Calculated properties

V2CuGa (P4/mmm) / revTPSS / cell volume V (Z = 1): 50.99 Å³ / volume per atom: 12.75 Å³
CaNi3Cu2 (Cmmm) / r2SCAN meta-GGA / cell volume V: 165.4 Å³ / number of atoms in the cell: 12
cubic double perovskite Sr2GaTaO6 / DFT (PBEsol) / cell volume V (40 atoms): 490.7 Å³
CuGe2P3 (Cc) / r2SCAN meta-GGA / cell volume V (24 atoms): 458.6 Å³